Simulation summary

Task: estimate the r²SCAN+rVV10 result for SiO₂(101) [P4₁2₁2] on monoclinic Ta₂O₅(100).
Answer: d_min (film–substrate) 1.64 Å

Q: What does r²SCAN with HSE06 band edges give for Sn on O's site in antiperovskite Ca3SnO [Pm-3m] (in the growth that favours it most)?
A: The formation energy for E_F in the middle of the band gap is 5.30 eV.

Q: What does r²SCAN+rVV10 give for Rb3Li2NpCl9 [P-3m1]?
A: The unsigned on-site spin magnetic moment (Np, w/ SOC) is 2.70 μ_B and the net spin moment with SOC is 2.87 μB per formula unit.

Task: estimate the r2SCAN result for Cu1 Mg1 Rh2 [P4/mmm].
Answer: absorption cross section per unit volume of a small sphere in water from 400 to 700 nm 18 μm²/μm³ and absorption cross section per unit volume of a small sphere in water from 700 to 1350 nm 4.1 μm²/μm³

Task: estimate the r²SCAN + spin-orbit coupling result for electrons in the conduction band of Cl3 Rb1 Sr1 [Pnma].
Answer: Seebeck coefficient α for a doping density of 1e+18/cm³ at 300 K -383 μV K⁻¹, Seebeck coefficient α for a doping density of 1e+19/cm³ at 300 K -195 μV K⁻¹ and Seebeck coefficient α for a doping density of 1e+20/cm³ at 300 K -59 μV K⁻¹

Task: estimate the r2SCAN result for chalcopyrite CuBS₂.
Answer: largest electro-optic tensor element r_ij 0.78 pm/V, largest product of the cubed refractive index and the Pockels coefficient 16.9 pm/V and maximum n³r/ε with ε along the applied field 1.87 pm/V

Q: What does r²SCAN+D3(BJ) give for a sheet of Sn2Ge2S3Se5 [Pm] (3 layers)?
A: The energy of cleavage is 0.32 J/m².

Task: estimate the r2SCAN result for Ga1 Ni1 Pt4 [Cmmm].
Answer: unsigned on-site spin magnetic moment (Ni, w/ SOC) 0.87 μ_B and net spin moment with SOC 1.24 μB per formula unit

Task: estimate the r²SCAN+U result for the (001) surface of Fe3O4 [Cmcm] (ending in O over Fe, from the bulk band edges).
Answer: surface IP 5.54 eV

Task: estimate the HSE06 result for TlPdH2F8 [P-1].
Answer: calculated single-layer band gap 3.07 eV

Task: estimate the r²SCAN+rVV10 with HSE06 band edges result for an Ir(001) coating on LaInO₃(001).
Answer: n-type SBH 1.78 eV

Q: What does PBEsol give for CeNiSi [P63/mmc] (on the lattice of CeNiGe)?
A: The magnetic moment is 0.00 Bohr magnetons per atom.

Q: What does PBEsol give for wurtzite HgSe [P63mc]?
A: The B_0 is 51 GPa.
When HgSe (zincblende, F-43m) is measured, the bulk modulus is 50 GPa.

Q: What does HSE06 give for In on Hf's site next to Zr on Hf's site in monoclinic HfO2 [P21/c]?
A: The total magnetic moment in charge state +1 is 2 μ_B, the total magnetic moment in charge state 0 is 1 μ_B and the total magnetic moment in charge state -1 is 0 μ_B.

Q: What does r2SCAN give for Al1 Ga1 N2 Sc4 [P6̄m2]?
A: The absolute value of eQV_zz/h at the aluminum nucleus is 19.5 MHz, the highest Al NQR frequency is 5.85 MHz, the nitrogen electric field gradient (V_zz) is 0.37 ×10²¹ V/m², the electric field gradient asymmetry η at the nitrogen nucleus is 0.00, the absolute value of eQV_zz/h at the nitrogen nucleus is 0.181 MHz and the highest N NQR frequency is 0.136 MHz.

Q: What does HSEsol give for Co2LiSi [Fm-3m]?
A: The B_0 is 212 GPa.

Task: estimate the PBEsol result for chalcopyrite AuInTe₂.
Answer: lowest zone-center optical phonon frequency (negative if imaginary) 21.88 cm-1

Task: estimate the r2SCAN result for As6 Pd21 Sr2 [Fm3̄m].
Answer: average net Bader charge per Sr atom 1.39 e, average net Bader charge per Pd atom -0.18 e and average net Bader charge per As atom 0.16 e

Q: What does r2SCAN give for fluorite-type HgF₂?
A: The bulk/shear modulus ratio is 5.69, the longitudinal sound velocity is 3.74 km s⁻¹, the S-wave velocity V_S is 1.41 km s⁻¹, the average sound velocity is 1.60 km s⁻¹, the θ_D is 197 K and the minimum lattice thermal conductivity κ_min is 0.62 W/(m K).

Q: What does r2SCAN give for Co1 H6 Na1 Sr1 [F4̄3m]?
A: The elastic shear modulus is 27.6 GPa, the E is 68.0 GPa, the lateral contraction ratio ν is 0.23, the mass density is 3.09 g/cm³, the bulk modulus is 42.4 GPa and the universal anisotropy is 0.01.

Task: estimate the r2SCAN result for Ca3 Ga2 O12 Si1 Sn2 [I4₁/acd].
Answer: u_rms of Si along c at 298 K 0.056 Å, Si RMS displacement ⊥ c at 298 K 0.060 Å, u_rms of O along c at 298 K 0.075 Å and O RMS displacement ⊥ c at 298 K 0.075 Å

Q: What does r2SCAN give for Ba2Pd4InAs3 [P-4m2]?
A: The reflectivity (450 nm) is 25 %, the reflectivity (550 nm) is 52 %, the reflectivity (633 nm) is 59 % and the reflectivity (650 nm) is 59 %.

Q: What does r²SCAN+rVV10 give for Bi2 Sc1 Se1 Th2 [P3̄m1]?
A: The enthalpy of formation is -1.11 eV atom⁻¹.

Q: What does r2SCAN give for AcHg2Al2 [P4/nmm]?
A: The reflectivity (450 nm) is 57 %, the reflectivity (550 nm) is 58 %, the reflectivity (633 nm) is 58 % and the reflectivity (650 nm) is 57 %.

Task: estimate the r2SCAN result for Ba1 Ca1 Pt1 Sr2 [P4/mmm].
Answer: mean Ba Bader volume 50.4 Å³, mean Sr Bader volume 30.4 Å³, mean Ca Bader volume 36.1 Å³ and mean Pt Bader volume 61.0 Å³

Q: What does r2SCAN give for a self-trapped electron in BeSiAsP [Cc] (remark: no self-trapped carrier was found)?
A: The trapping energy is 0.00 eV.

Task: estimate the r²SCAN+U result for F6 U1 Zn1 [C2/m].
Answer: average net Bader charge per Zn atom 1.56 e, average net Bader charge per U atom 2.89 e and average net Bader charge per F atom -0.74 e

Task: estimate the G0W0@HSE06 result for B6 Ba2 Mn1 O12 [R3̄].
Answer: smallest same-spin direct gap from G0W0 on top of HSE06 7.00 eV, exchange splitting of the conduction band minimum from G0W0 on top of HSE06 0.06 eV, QP energy gap E_g from HSE06-based G0W0 6.75 eV and exchange splitting of the valence band maximum from G0W0 on top of HSE06 1.91 eV

Task: estimate the r²SCAN with HSE06 band edges result for the Ni_Zn defect in S2 Se1 Zn3 [Cc] (4a site (0.02, 0.41, 0.01), most favorable growth conditions for the defect).
Answer: formation energy at the VBM for charge state +1 0.04 eV, formation energy at the VBM for charge state 0 0.41 eV, formation energy at the VBM for charge state -1 2.52 eV and formation energy at the VBM for charge state -2 6.04 eV

Task: estimate the r2SCAN result for Pt1 S2 Se3 Y6 [C2/m].
Answer: elastic stiffness C46 -8.1 GPa

Q: What does r2SCAN give for Ge1 K1 [I4₁/acd]?
A: The electron eff. mass (ab plane) is 0.36 m_e and the conduction-band effective mass along c is 0.43 m_e.

Task: estimate the r2SCAN result for Cu1 Ge2 Hf2 [C2/m].
Answer: real part of the dielectric function at 633 nm 6.2 and ε_2 at 633 nm 19